Calculated properties

When Mg4CdTe5 (P3m1) is calculated with r²SCAN+rVV10 and r²SCAN, the ⟨ħω_LO⟩ is 31 meV.